Simulation summary

tetragonal Cs2MnBr5 (P4/mmm) was studied in r2SCAN+U, where its net moment equals 0.00 μB/formula unit. orthorhombic Mn3CuZn4 (Cmmm) was studied in DFT (LDA) (remark: another spin order may be lower), where its net moment equals 7.62 μB/formula unit.